Ag6Ba5 in Cmmm | DFT-r2SCAN | plasma frequency: 2.76 eV | rms Fermi velocity: 4.09 ×10⁵ m/s | resistivity times mean free path: 29.1 ×10⁻¹⁶ Ω m² | lowest plasma frequency: 2.11 eV | highest plasma frequency: 3.30 eV | resistivity times mean free path along best axis: 22.4 ×10⁻¹⁶ Ω m²
Fe5Co in P-3m1 | DFT-r2SCAN | plasma frequency: 5.97 eV | rms Fermi velocity: 4.79 ×10⁵ m/s | resistivity times mean free path: 9.21 ×10⁻¹⁶ Ω m² | lowest plasma frequency: 5.97 eV | highest plasma frequency: 5.97 eV | resistivity times mean free path along best axis: 9.13 ×10⁻¹⁶ Ω m²
AsC2InMn4 in P-6m2 | DFT-r2SCAN | plasma frequency: 1.21 eV | rms Fermi velocity: 1.98 ×10⁵ m/s | resistivity times mean free path: 74.2 ×10⁻¹⁶ Ω m² | lowest plasma frequency: 1.16 eV | highest plasma frequency: 1.31 eV | resistivity times mean free path along best axis: 73.7 ×10⁻¹⁶ Ω m²
MgRuSi in Fmmm | DFT-r2SCAN | plasma frequency: 1.49 eV | rms Fermi velocity: 4.09 ×10⁵ m/s | resistivity times mean free path: 112 ×10⁻¹⁶ Ω m² | lowest plasma frequency: 0.97 eV | highest plasma frequency: 2.07 eV | resistivity times mean free path along best axis: 69.7 ×10⁻¹⁶ Ω m²
AmB2O6Ra2 in C2/m | DFT-r2SCAN | plasma frequency: 0.47 eV | rms Fermi velocity: 1.50 ×10⁵ m/s | resistivity times mean free path: 548 ×10⁻¹⁶ Ω m² | lowest plasma frequency: 0.40 eV | highest plasma frequency: 0.50 eV | resistivity times mean free path along best axis: 333 ×10⁻¹⁶ Ω m²
Ti3Zn in Pmmn | DFT-r2SCAN | plasma frequency: 1.97 eV | rms Fermi velocity: 1.96 ×10⁵ m/s | resistivity times mean free path: 26.6 ×10⁻¹⁶ Ω m² | lowest plasma frequency: 1.71 eV | highest plasma frequency: 2.21 eV | resistivity times mean free path along best axis: 23.2 ×10⁻¹⁶ Ω m²
CoGe4Y2 in Amm2 | DFT-r2SCAN | plasma frequency: 3.69 eV | rms Fermi velocity: 4.77 ×10⁵ m/s | resistivity times mean free path: 17.9 ×10⁻¹⁶ Ω m² | lowest plasma frequency: 2.37 eV | highest plasma frequency: 4.48 eV | resistivity times mean free path along best axis: 12.4 ×10⁻¹⁶ Ω m²
ordered AuIn0.5Al0.5 in P21/m | DFT-r2SCAN | plasma frequency: 6.87 eV | rms Fermi velocity: 11.6 ×10⁵ m/s | resistivity times mean free path: 12.6 ×10⁻¹⁶ Ω m² | lowest plasma frequency: 5.42 eV | highest plasma frequency: 8.05 eV | resistivity times mean free path along best axis: 9.40 ×10⁻¹⁶ Ω m²
TiMo4Al in C2/m | DFT-r2SCAN | plasma frequency: 4.29 eV | rms Fermi velocity: 3.80 ×10⁵ m/s | resistivity times mean free path: 10.7 ×10⁻¹⁶ Ω m² | lowest plasma frequency: 3.41 eV | highest plasma frequency: 4.91 eV | resistivity times mean free path along best axis: 8.45 ×10⁻¹⁶ Ω m²
AgB2Mg2Rh5 in P4/mbm | DFT-r2SCAN | plasma frequency: 4.54 eV | rms Fermi velocity: 5.19 ×10⁵ m/s | resistivity times mean free path: 13.4 ×10⁻¹⁶ Ω m² | lowest plasma frequency: 2.46 eV | highest plasma frequency: 7.06 eV | resistivity times mean free path along best axis: 5.89 ×10⁻¹⁶ Ω m²
BaCaCu2Zn2 in P-3m1 | DFT-r2SCAN | plasma frequency: 4.49 eV | rms Fermi velocity: 5.82 ×10⁵ m/s | resistivity times mean free path: 16.4 ×10⁻¹⁶ Ω m² | lowest plasma frequency: 2.34 eV | highest plasma frequency: 5.25 eV | resistivity times mean free path along best axis: 12.7 ×10⁻¹⁶ Ω m²
EuPo in Fm-3m | r²SCAN+rVV10 | plasma frequency: 0.82 eV | rms Fermi velocity: 2.82 ×10⁵ m/s | resistivity times mean free path: 237 ×10⁻¹⁶ Ω m² | spin polarisation of current: 100 %
Hf2VZn in P4/mmm | DFT-r2SCAN | plasma frequency: 2.01 eV | rms Fermi velocity: 2.94 ×10⁵ m/s | resistivity times mean free path: 39.8 ×10⁻¹⁶ Ω m² | lowest plasma frequency: 1.77 eV | highest plasma frequency: 2.12 eV | resistivity times mean free path along best axis: 37.8 ×10⁻¹⁶ Ω m²
AlCNd3 in Pm-3m | DFT-r2SCAN | plasma frequency: 1.75 eV | rms Fermi velocity: 3.03 ×10⁵ m/s | resistivity times mean free path: 51.2 ×10⁻¹⁶ Ω m²
HfPt3Sc2 in Immm | DFT-r2SCAN | plasma frequency: 3.88 eV | rms Fermi velocity: 4.53 ×10⁵ m/s | resistivity times mean free path: 16.6 ×10⁻¹⁶ Ω m² | lowest plasma frequency: 2.32 eV | highest plasma frequency: 5.09 eV | resistivity times mean free path along best axis: 10.6 ×10⁻¹⁶ Ω m²
AlBaMgSr in F-43m | DFT-r2SCAN | plasma frequency: 3.67 eV | rms Fermi velocity: 4.33 ×10⁵ m/s | resistivity times mean free path: 17.6 ×10⁻¹⁶ Ω m²
Cu6Ga2Zn3 in C2/m | DFT-r2SCAN | plasma frequency: 5.98 eV | rms Fermi velocity: 9.65 ×10⁵ m/s | resistivity times mean free path: 13.8 ×10⁻¹⁶ Ω m² | lowest plasma frequency: 5.35 eV | highest plasma frequency: 6.51 eV | resistivity times mean free path along best axis: 12.0 ×10⁻¹⁶ Ω m²
LaPt2Sn2 in P21/m | DFT-r2SCAN | plasma frequency: 4.18 eV | rms Fermi velocity: 5.50 ×10⁵ m/s | resistivity times mean free path: 16.3 ×10⁻¹⁶ Ω m² | lowest plasma frequency: 2.84 eV | highest plasma frequency: 4.74 eV | resistivity times mean free path along best axis: 12.8 ×10⁻¹⁶ Ω m²
LiCe2O2S2 in C2/m | DFT-r2SCAN | plasma frequency: 0.32 eV | rms Fermi velocity: 0.30 ×10⁵ m/s | resistivity times mean free path: 168 ×10⁻¹⁶ Ω m² | lowest plasma frequency: 0.12 eV | highest plasma frequency: 0.46 eV | resistivity times mean free path along best axis: 94.2 ×10⁻¹⁶ Ω m²
GeNbNi6 in P-6m2 | DFT-r2SCAN | plasma frequency: 2.75 eV | rms Fermi velocity: 3.12 ×10⁵ m/s | resistivity times mean free path: 20.9 ×10⁻¹⁶ Ω m² | lowest plasma frequency: 2.02 eV | highest plasma frequency: 3.82 eV | resistivity times mean free path along best axis: 10.8 ×10⁻¹⁶ Ω m²
Ca2Pd2Sc in P4/mbm | DFT-r2SCAN | plasma frequency: 2.83 eV | rms Fermi velocity: 3.26 ×10⁵ m/s | resistivity times mean free path: 21.5 ×10⁻¹⁶ Ω m² | lowest plasma frequency: 2.71 eV | highest plasma frequency: 3.06 eV | resistivity times mean free path along best axis: 19.0 ×10⁻¹⁶ Ω m²
CoGa3Ti4 in P4/mmm | DFT-r2SCAN | plasma frequency: 3.21 eV | rms Fermi velocity: 3.07 ×10⁵ m/s | resistivity times mean free path: 15.5 ×10⁻¹⁶ Ω m² | lowest plasma frequency: 1.70 eV | highest plasma frequency: 3.75 eV | resistivity times mean free path along best axis: 11.4 ×10⁻¹⁶ Ω m²
MoV5W2 in I4/mmm | DFT-r2SCAN | plasma frequency: 4.88 eV | rms Fermi velocity: 3.48 ×10⁵ m/s | resistivity times mean free path: 8.18 ×10⁻¹⁶ Ω m² | lowest plasma frequency: 4.40 eV | highest plasma frequency: 5.11 eV | resistivity times mean free path along best axis: 7.39 ×10⁻¹⁶ Ω m²
Ru2Sn3 in Pcca | DFT-r2SCAN | plasma frequency: 0.52 eV | rms Fermi velocity: 2.37 ×10⁵ m/s | resistivity times mean free path: 634 ×10⁻¹⁶ Ω m² | lowest plasma frequency: 0.43 eV | highest plasma frequency: 0.65 eV | resistivity times mean free path along best axis: 562 ×10⁻¹⁶ Ω m²